Calculated properties

IrRu₂Y₃ [P4/mmm]; DFT (r2SCAN); worst-axis resistivity scaling figure of merit ρ0 × λ: 11.6 ×10⁻¹⁶ Ω m²
AuSn (0001) on a MgS (100) substrate; r2SCAN+rVV10 with HSE06 band edges (remark: this method failed a lab check: a barrier's change between two metals on one substrate); n-type Schottky barrier height: 1.34 eV; p-type Schottky barrier height: 2.50 eV
ZnPd₂Y₇ [P4/mbm]; DFT (r2SCAN); computed energy band gap: 0.00 eV
M-gadolinium tantalate, (110) face, against: SiC; HSE06, as a correction to r2SCAN; surface IP (HSE06): 6.20 eV; surface EA (HSE06): 0.50 eV
Ti2AgC [Pmmn]; DFT (r2SCAN); E_f: -0.55 eV atom⁻¹
melilite-type Be₂LiNa₂F₇; hybrid DFT (HSE06); computed minimum direct band gap: 9.74 eV; computed band gap including spin-orbit coupling: 9.43 eV
BiIn₄ [C2/m], (010) face, 4.7 Å thin film; DFT (r2SCAN); average DOS within approximately ±0.2 eV of the Fermi level: 0.346 states/eV per atom
AlCuTeS [Cc], n-type carriers; HSE06 + SOC; max. power factor/τ (T = 300 K): 11 ×10¹⁰ W/(m K² s); max. power factor/τ (T = 600 K): 29 ×10¹⁰ W/(m K² s); max. power factor/τ (T = 900 K): 55 ×10¹⁰ W/(m K² s)
SrCr₃P₄O₁₄ [P2₁/c]; r2SCAN+U; E above hull: 42 meV/atom; D_calc: 3.60 g cm⁻³
LaRhPoO6 [P312]; DFT-PBEsol (remark: doubtful); low-frequency dielectric constant: 22.9
scheelite-type zirconium germanate, Oᵢ; hybrid DFT (HSE06) (remark: further charges may be stable); transition level ε(2+/0) measured from the VBM: 0.97 eV; transition level ε(2+/0) measured down from the CBM: 4.80 eV; transition level ε(0/2-) measured from the VBM: 2.95 eV; transition level ε(0/2-) measured down from the CBM: 2.83 eV
Ru4NiAl5 [C2/m], +1.5% uniaxial strain along [010]; DFT-PBEsol; volume per atom: 13.0 Å3/atom
InBiTe₂ [R3m], Te_In, in the growth environment that most promotes this defect; r2SCAN+rVV10 with HSE06 band edges (remark: further charges may be stable; The perfect crystal gains by a distortion that a defect or a carrier set off in another calculation, so it is probably unstable at 0 K, and these numbers are for the undistorted form); defect formation energy at the valence band maximum (q = +1): 0.80 eV; defect formation energy at the valence band maximum (q = 0): 0.94 eV
calcium fluoride [Fm3̄m], Fᵢ; r2SCAN with HSE06 band edges; PL band width W(300 K) for electron capture by the 0 state: 0.88 eV
CoSc₂P [Amm2]; DFT (r2SCAN); worst-axis resistivity scaling figure of merit ρ0 × λ: 56.0 ×10⁻¹⁶ Ω m²
antifluorite potassium telluride; r2SCAN+rVV10 (remark: without LO-TO splitting); top zone-centre optical mode: 115 cm^-1
Bi₂GeO₅ [C2/c]; DFT (r2SCAN); electron polaron coupling constant α: 2.93; polaron binding energy E_pol (electron): 136 meV; effective mass of the electron polaron: 1.4 m₀; mean longitudinal optical phonon energy: 44 meV
CaGeVO5 [C2/c]; r2SCAN+U; me* at 3° from c: 0.75 m₀; electron effective mass at 3° from the normal to the bc plane: 3.6 m₀
C₄H₈AgBF₄S₂ [P1̄]; r2SCAN+rVV10; nearest-neighbour C–H distance: 1.09 angstrom; nearest-neighbour B–F distance: 1.38 angstrom; nearest-neighbour C–S distance: 1.80 angstrom; nearest-neighbour Ag–S distance: 2.42 angstrom
Be₂Rh₃Li₁₄H₁₁ [I4mm]; DFT (r2SCAN) (remark: the magnetic order is undecided); magnetization M: 0.00 Bohr magnetons per atom
La₄N₂S₃ [C2/m]; r2SCAN+rVV10; root-mean-square displacement of La along one axis at 298 K: 0.080 angstrom; root-mean-square displacement of N along one axis at 298 K: 0.089 angstrom; root-mean-square displacement of S along one axis at 298 K: 0.101 angstrom
InZn₂Pd₅ [I4/mmm]; DFT (r2SCAN); ⟨ε2^inter⟩ (800–2500 nm): 34
MoZrB₃ [Cmcm]; DFT (r2SCAN); Mo quadrupolar coupling constant CQ (absolute value): 3.69 MHz; frequency of the uppermost Mo NQR line: 1.02 MHz
ZnRh₂Zr₃ [P4/mmm]; DFT (r2SCAN); small-sphere absorption in water over the 400–700 nm range: 19 μm²/μm³; small-sphere absorption in water over the 700–1350 nm range: 4.6 μm²/μm³
InP₅ [Pmc2₁]; r2SCAN + SOC (remark: The undoped crystal's own electrons and holes change the coefficient by 10 μV/K or more up to 10¹⁸ per cm³ at 600 K and up to 10¹⁹ at 900 K, and the second set's often at heavier doping and lower temperature too. Those values hang on the gap, and on giving electrons and holes the same relaxation time. r2SCAN usually makes a gap too narrow. HSE06 gives these bands a gap of 0.90 eV); S (undoped, τ ∝ 1/DOS, 300 K): -687 μV K⁻¹; S (undoped, τ ∝ 1/DOS, 600 K): -269 μV K⁻¹; S (undoped, τ ∝ 1/DOS, 900 K): -126 μV K⁻¹
Na₂KBN₂ [I4/mmm]; DFT-PBEsol; lowest zone-centre optic mode frequency (negative when imaginary): 91.87 cm^-1
BiInBa [P3m1]; AFQMC on cohesion (with the RPA's size correction); cohesive energy from auxiliary-field quantum Monte Carlo: 3.05 eV atom⁻¹; ratio of the correlation contribution to the total cohesive energy: 55 %
Au₂CsAs [Cmcm]; r2SCAN+rVV10; energy separation between the two highest valence bands: 0.00 eV
BeMgSe₂ [I4̄2d], Mn_Mg; r2SCAN with HSE06 band edges; zero-phonon transition energy for electron capture by the q = +1 defect: 3.35 eV; relaxation energy E_rel (electron capture, initial charge +1): 0.32 eV; mean phonon energy Eph for capture of an electron by the +1 charge state: 43 meV; free-to-bound emission peak (radiative electron capture, initial q = +1): 3.04 eV
Hg₅CdSSe₅ [P3m1]; DFT (r2SCAN); lowest zone-centre optic mode frequency (negative when imaginary): 16.00 cm^-1
ScY₃O₆ [Ia3̄], V_O; r2SCAN with HSE06 band edges; 300 K emission peak width (FWHM) for capture of a VBM hole by the +1 charge state: 0.59 eV
ScSr₂O₃Br [P4/nmm]; r2SCAN+rVV10; E above hull: 0.0 meV/atom; cohesive energy (E_coh): 5.87 eV atom⁻¹; D_calc: 4.73 g cm⁻³